Formula; Symmetry; Theory; Unit cell volume [Å³]; Number of atoms in the cell
copper aluminium ditelluride; Pmc2₁; r2SCAN+D4; 216.4; 8